{"compound": "Ag3CuBr4", "space_group": "R-3m", "system": "on the lattice of Ag3CuCl4", "method": "DFT-PBE", "calculated smallest direct gap [eV]": 0.263}
{"compound": "rhombohedral YLuSe2F2", "space_group": "R-3m, no. 166", "system": "-0.8% isotropic strain within the (0001) plane", "method": "MACE-MPA-0 (machine-learned potential)", "strain energy per atom [meV atom⁻¹]": 1.343, "mean in-plane stress σ∥ (positive = tensile) [GPa]": -1.270}